According to r²SCAN+D3(BJ)-ATM, cubic IrPTe in P2_13 has a cell volume V (Z = 4) of 220.9 Å³. According to PET-MAD-S 1.6 (machine-learned potential), monoclinic TaNbSe3 in P2_1/m has a cell volume V of 206.9 Å³, a number of formula units Z of 2 and a volume per atom of 20.69 Å³. At the LAK level, tetragonal silicon (Si) in I-42d shows a cell volume V (24 atoms) of 529.7 Å³ and a volume per atom of 22.07 Å³. At the DFT (PBE) level, trigonal Mg3Zn3S5Te in P3m1 shows a cell volume V of 277.9 Å³ and a number of atoms in the cell of 12. According to PET-MAD-S 1.6 (machine-learned potential), cubic Au2Sb in Fd-3m has a cell volume V (Z = 8) of 499.5 Å³. At the HSE06 hybrid DFT level, monoclinic LiSbSeS in Cc shows a cell volume V of 386.6 Å³ and a number of formula units Z of 4. According to DFT (PBEsol), tetragonal NiZr4N5 in I4/m has a cell volume V of 228.7 Å³ and a number of formula units Z of 2. At the r²SCAN+rVV10 level, orthorhombic Ba2CuTeS5 in Cmc2_1 shows a cell volume V (36 atoms) of 906.5 Å³ and a volume per atom of 25.18 Å³. At the HSE06 hybrid DFT level, trigonal NbV3CN3 in P3m1 shows a cell volume V (Z = 1) of 72.57 Å³. At the r²SCAN+rVV10 level, Co2RuSb4 in Pc shows a cell volume V of 266.7 Å³, a number of formula units Z of 2 and a volume per atom of 19.05 Å³. At the r2SCAN meta-GGA level, monoclinic Rb3TaCl2F6 in C2/m shows a cell volume V of 615.1 Å³ and a number of atoms in the cell of 24. At the r²SCAN+rVV10 level, rhombohedral Pb3As2 in R-3m shows a cell volume V (hexagonal axes, 15 atoms) of 429.6 Å³.